Simulation summary

* orthorhombic Sc2Zn3 intermetallic [No. 63]: r2SCAN energy above hull 34 meV/atom, cohesive energy 2.87 eV/atom, states at Fermi level 0.57 per eV per atom, unenhanced Sommerfeld coefficient 6.70 mJ/(mol K²), density 5.30 g/cm³
* rhombohedral alite (Ca3SiO5): r2SCAN isochoric heat capacity (50 K) 19.8 J/(mol K), isochoric heat capacity (100 K) 69.3 J/(mol K), isochoric heat capacity (200 K) 135.0 J/(mol K), isochoric heat capacity (298 K) 168.3 J/(mol K), isochoric heat capacity (600 K) 205.2 J/(mol K), isochoric heat capacity (1000 K) 216.9 J/(mol K); vs expt.: heat capacity = 41.01 cal/(mol K) (hatrurite, 298 K)
* CaMg2Pd3 [P4/mmm]: r2SCAN energy above hull 42 meV/atom, cohesive energy 3.63 eV/atom, states at Fermi level 0.36 per eV per atom, unenhanced Sommerfeld coefficient 5.10 mJ/(mol K²), density 6.43 g/cm³
* rhombohedral palladium selenide (Pd3Se2) [No. 155], at 7.5 GPa: PBEsol+DMFT electronic heat capacity coefficient γ 4.750 mJ/(mol K²)
* Co5GaC2 [Immm], +1% biaxial strain in the (001) plane: PBEsol+DMFT electronic heat capacity coefficient γ 25.816 mJ/(mol K²)
* tetragonal SrMo2Si2C [No. 123]: PBEsol+DMFT electronic heat capacity coefficient γ 8.160 mJ/(mol K²)
* tetragonal copper manganese indium selenide (CuMn2InSe4) [No. 121]: r2SCAN+rVV10 isochoric heat capacity (50 K) 74.4 J/(mol K), isochoric heat capacity (100 K) 136.8 J/(mol K), isochoric heat capacity (200 K) 179.2 J/(mol K), isochoric heat capacity (298 K) 189.6 J/(mol K), isochoric heat capacity (600 K) 196.8 J/(mol K), isochoric heat capacity (1000 K) 198.4 J/(mol K)
* tetragonal Hf5Ru3 intermetallic [No. 123]: r2SCAN energy above hull 45 meV/atom, cohesive energy 6.94 eV/atom, states at Fermi level 0.61 per eV per atom, unenhanced Sommerfeld coefficient 11.52 mJ/(mol K²), density 13.78 g/cm³, formation energy with spin-orbit coupling -0.611 eV/atom
* tetragonal calcium iridium gallium germanide (Ca2Ir3GaGe4) [No. 115]: r2SCAN energy above hull 110 meV/atom, cohesive energy 4.94 eV/atom, states at Fermi level 0.52 per eV per atom, unenhanced Sommerfeld coefficient 12.2 mJ/(mol K²), density 9.22 g/cm³, formation energy with spin-orbit coupling -0.545 eV/atom
* monoclinic Ca2(O2)F2 [No. 12], temperature: 300: PET-OMAD, anharmonic (SCPH), at 300 K, on a structure that the potential relaxed and DFT didn't volume at 300 K by SCPH in a learned potential 13.12 Å³ per atom, vibrational entropy at 300 K by SCPH in a learned potential 129.6 J/(mol K)
* monoclinic Ti8O2N3 [No. 12]: r2SCAN energy above hull 73 meV/atom, cohesive energy 6.22 eV/atom, states at Fermi level 0.57 per eV per atom, unenhanced Sommerfeld coefficient 17.6 mJ/(mol K²), density 5.10 g/cm³
* tetragonal Ag2BeSiTe4 [No. 82]: r2SCAN+rVV10, harmonic ratio of the lowest phonon gap's upper edge to its lower (1 if there is no gap) by r2SCAN 2.13, zero-point energy by r2SCAN 31.2 meV per atom, vibrational entropy at 298 K by r2SCAN 315.2 J/(mol K)
* Co2ZnC [R-3m]: r2SCAN energy above hull 194 meV/atom, cohesive energy 4.47 eV/atom, states at Fermi level 0.37 per eV per atom, unenhanced Sommerfeld coefficient 3.52 mJ/(mol K²), density 7.97 g/cm³
* CaCo3CuB [P6/mmm], -0.75% biaxial strain in the (0001) plane: PBEsol+DMFT electronic heat capacity coefficient γ 43.488 mJ/(mol K²)
* BaCoGa6 [P4/mmm], at 15 GPa: PBEsol+DMFT electronic heat capacity coefficient γ 8.784 mJ/(mol K²)
* non-crystalline B0.45Si0.32Zr0.23O1.291N0.323: r2SCAN+rVV10 (remark: a learned potential made the glass) vibrational entropy at 300 K 1.67 k_B per atom, zero-point energy 108 meV/atom
* monoclinic silver bismuth sulfide (Ag5BiS5) [No. 12]: r2SCAN energy above hull 83 meV/atom, cohesive energy 2.96 eV/atom, states at Fermi level 0.37 per eV per atom, unenhanced Sommerfeld coefficient 9.7 mJ/(mol K²), density 6.59 g/cm³, formation energy with spin-orbit coupling -0.075 eV/atom
* GdOCl [P4/nmm]: harmonic phonons (r2SCAN+rVV10, with PBEsol's Born charges) ratio of the lowest phonon gap's upper edge to its lower (1 if there is no gap) by r2SCAN 1.4, zero-point energy by r2SCAN 45.7 meV per atom, vibrational entropy at 298 K by r2SCAN 82.5 J/(mol K), harmonic heat capacity at 298 K by r2SCAN 64.8 J/(mol K)
* rhombohedral BaAu9Bi2 intermetallic [No. 166]: r2SCAN energy above hull 11 meV/atom, cohesive energy 3.36 eV/atom, states at Fermi level 0.34 per eV per atom, unenhanced Sommerfeld coefficient 9.5 mJ/(mol K²), density 14.74 g/cm³, formation energy with spin-orbit coupling -0.223 eV/atom
* cubic ZrCo5 intermetallic [No. 216], -3.6% uniaxial strain along [111], other dimensions held: PBEsol+DMFT electronic heat capacity coefficient γ 82.68 mJ/(mol K²)
* Bi-substituted Ag9In4 (2 of 16 In sites): r2SCAN volume change on forming from the elements -5.92 %, heat of formation -0.0301 eV/atom, energy above competing phases 0.019 eV/atom
* monoclinic Cu8GaAl2 intermetallic [No. 12]: r2SCAN energy above hull 25 meV/atom, cohesive energy 3.90 eV/atom, states at Fermi level 0.27 per eV per atom, unenhanced Sommerfeld coefficient 6.9 mJ/(mol K²), density 7.82 g/cm³
* BaPt6B3 [P1]: r2SCAN energy above hull 71 meV/atom, cohesive energy 5.93 eV/atom, states at Fermi level 0.26 per eV per atom, unenhanced Sommerfeld coefficient 6.1 mJ/(mol K²), density 13.56 g/cm³, formation energy with spin-orbit coupling -0.423 eV/atom
* orthorhombic Ti4PtZn3 intermetallic [No. 51]: r2SCAN energy above hull 55 meV/atom, cohesive energy 4.04 eV/atom, states at Fermi level 0.61 per eV per atom, unenhanced Sommerfeld coefficient 11.44 mJ/(mol K²), density 7.86 g/cm³, formation energy with spin-orbit coupling -0.435 eV/atom
* Ba3Ni2O6 [I4/mmm], -0.8% biaxial strain in the (100) plane: PBEsol+DMFT electronic heat capacity coefficient γ 61.03 mJ/(mol K²)
* orthorhombic TiFe3Co4 intermetallic [No. 47]: r2SCAN energy above hull 25 meV/atom, cohesive energy 4.94 eV/atom, states at Fermi level 0.35 per eV per atom, unenhanced Sommerfeld coefficient 6.64 mJ/(mol K²), density 7.89 g/cm³
* Ba2Mg3F10 [C2/m]: r2SCAN, harmonic ratio of the lowest phonon gap's upper edge to its lower (1 if there is no gap) by r2SCAN 1, zero-point energy by r2SCAN 50.3 meV per atom, vibrational entropy at 298 K by r2SCAN 366 J/(mol K)
* TaRu3 [Pm-3m]: r2SCAN isochoric heat capacity (50 K) 30.0 J/(mol K), isochoric heat capacity (100 K) 68.4 J/(mol K), isochoric heat capacity (200 K) 90.4 J/(mol K), isochoric heat capacity (298 K) 95.2 J/(mol K), isochoric heat capacity (600 K) 98.8 J/(mol K), isochoric heat capacity (1000 K) 99.2 J/(mol K)
* Y3AsSe2 [P-3m1]: r2SCAN energy above hull 14 meV/atom, cohesive energy 5.37 eV/atom, states at Fermi level 0.40 per eV per atom, unenhanced Sommerfeld coefficient 5.70 mJ/(mol K²), density 5.71 g/cm³
* tetragonal Sr2AgO2F2 [No. 139]: r2SCAN energy above hull 11 meV/atom, cohesive energy 4.74 eV/atom, states at Fermi level 0.08 per eV per atom, unenhanced Sommerfeld coefficient 1.26 mJ/(mol K²), density 5.41 g/cm³
* Zr3Mn2Au [P4/mmm]: r2SCAN energy above hull 96 meV/atom, cohesive energy 4.71 eV/atom, states at Fermi level 0.70 per eV per atom, unenhanced Sommerfeld coefficient 9.90 mJ/(mol K²), density 8.34 g/cm³, formation energy with spin-orbit coupling -0.226 eV/atom
* C14H14Cu2I2N4 [P-1]: r2SCAN+rVV10 isochoric heat capacity (50 K) 97 J/(mol K), isochoric heat capacity (100 K) 173 J/(mol K), isochoric heat capacity (200 K) 270 J/(mol K), isochoric heat capacity (298 K) 356 J/(mol K), isochoric heat capacity (600 K) 569 J/(mol K), isochoric heat capacity (1000 K) 709 J/(mol K)